First-principles data

Na2H2P2O6·6H2O (space group C2/c) by r2SCAN+rVV10 => band gap pressure coefficient 109 meV/GPa, calculated volume deformation potential of the band gap aV -3.63 eV, calculated dE_g^dir/d ln V -3.64 eV, bulk modulus under hydrostatic loading 33.4 GPa
Ni2MnGeO6 (space group #146), temp. 600 K by r2SCAN+U => κ_lat 7.5 W/mK, monoisotopic lattice thermal conductivity 7.6 W/mK, lattice thermal conductivity at a crystallite size of 100 nm 5.5 W/mK, phonon thermal diffusivity 1.9 mm²/s, heat capacity at constant volume (Cv) 4.04 MJ/(m³ K), heat-capacity-weighted anharmonic phonon linewidth as a percentage of frequency 2.7